DFT results

1. KDyS2 (P63/mmc): DFT (r2SCAN) share of the equilibrium shape on {0001} 20 %